Within r2SCAN+rVV10 shifted to the HSE06 gap, Rb₃OCl [Pnma] is found to have an E_onset (direct absorption, α = 1/μm) of 2.94 eV, a calculated absorption edge offset above E_g of 0.29 eV, an E_onset (direct absorption, α = 10/μm) of 4.40 eV, an absorption coefficient at 589 nm from direct transitions of 0.00 per μm and an ideal solar cell efficiency η (thickness L = 0.5 μm, direct absorption) of 4.7 %.

C₁₃H₁₉N₅O₃ [P1̄] was studied in r2SCAN+rVV10 shifted to the HSE06 gap, where its E_onset (direct absorption, α = 1/μm) equals 4.76 eV, its calculated absorption edge offset above E_g equals 0.05 eV, its E_onset (direct absorption, α = 10/μm) equals 4.80 eV, its absorption coefficient at 589 nm from direct transitions equals 0.00 per μm and its ideal solar cell efficiency η (thickness L = 0.5 μm, direct absorption) equals 0.0 %.